Simulation summary

- Li3TaO4 in P2/c, #13: r²SCANh unit cell volume (48 atoms) 443.5 Å³
- InAl2GaAs2Sb2 in Cm, #8: PBEsol unit cell volume 433.1 Å³, number of formula units Z 2
- Co8Mn3AlGa4 in Pm-3m, #221: r2SCAN unit cell volume (Z = 1) 185.7 Å³
- CdNi2AuN in P4/mmm, #123: PBEsol unit cell volume (Z = 1) 64.48 Å³, volume per atom 12.90 Å³
- HfAu3 in Pmmn: B3LYP unit cell volume (8 atoms) 151.8 Å³, volume per atom 18.98 Å³
- covellite CuS in P63/mmc: LDA unit cell volume 191.0 Å³, number of atoms in the cell 12
- ZrHfN2 in P3m1, #156: PET-OMat-S (machine-learned potential) unit cell volume 142.8 Å³, number of formula units Z 3
- CO2 in C2/c: PET-OMAD-S+D3(BJ) (machine-learned potential) unit cell volume (Z = 4) 193.3 Å³
- SnGeSe4 in C2/c, #15: HSE06+D3 unit cell volume 597.5 Å³, number of formula units Z 4
- YMoN3 in C2/c, #15: r2SCAN unit cell volume 595.0 Å³, number of formula units Z 8
- MnCoNi3Be2Si in P-4m2, #115: r2SCAN unit cell volume 159.8 Å³, number of formula units Z 2
- C15 TaCo2 in Fd-3m: r²SCAN0 unit cell volume 329.8 Å³, number of formula units Z 8, volume per atom 13.74 Å³
- Ge2STe in Cm, #8: LDA unit cell volume 179.8 Å³, number of formula units Z 2
- NbSi2 in P6/mmm, #191: PBE unit cell volume 44.79 Å³, number of formula units Z 1, volume per atom 14.93 Å³
- GeIr4Te7 in R3, #146: r2SCAN unit cell volume (hexagonal axes, Z = 3) 794.9 Å³, volume per atom 22.08 Å³
- Li4CaSc3 in Cmmm: PBEsol unit cell volume (16 atoms) 361.1 Å³
- CuAgGe2P2S2 in Pm, #6: r2SCAN unit cell volume (8 atoms) 161.1 Å³
- Na5MnS4 in P-42m, #111: r2SCAN unit cell volume (10 atoms) 235.9 Å³
- La4PtO8 in Cmmm: HSE06 unit cell volume 374.2 Å³, number of formula units Z 2
- B2 MgTl: PBEsol unit cell volume (2 atoms) 46.87 Å³
- SrBi2O6 in P-31m, #162: r2SCAN unit cell volume (Z = 1) 145.0 Å³
- InGaP2 in P3m1, #156: r2SCAN unit cell volume 91.78 Å³, number of formula units Z 1
- YHgO6I in P312, #149: rVV10 unit cell volume 128.1 Å³, number of atoms in the cell 9
- HfSnO4 in Cmmm, #65: BEEF-vdW unit cell volume (12 atoms) 153.1 Å³
- AlGa4NPAs3 in Cm, #8: HSE06 unit cell volume (20 atoms) 392.6 Å³
- ZnPtSn in F-43m, #216: r²SCAN+rVV10 unit cell volume (12 atoms) 232.0 Å³
- Ba3ThSe7 in Imm2, #44: LAK unit cell volume 735.2 Å³, number of atoms in the cell 22
- SmIr2Ge2 in I4/mmm: HSEsol unit cell volume 179.8 Å³, number of formula units Z 2
- K2CuMnF6 in P4mm, #99: PBE+U unit cell volume 145.3 Å³, number of atoms in the cell 10
- Ba2MnReSb4 in I-4m2: PBE unit cell volume 470.2 Å³, number of atoms in the cell 16
- In4Sb3Se in Pmm2: PET-OMat-S (machine-learned potential) unit cell volume 229.7 Å³, number of formula units Z 1, volume per atom 28.71 Å³
- CrGa2 in P6/mmm, #191: r2SCAN unit cell volume 46.46 Å³, number of atoms in the cell 3, volume per atom 15.49 Å³